[r2SCAN meta-GGA] LaNi2Cu2Al (space group Cmmm): total magnetic moment = 0.00 μB per formula unit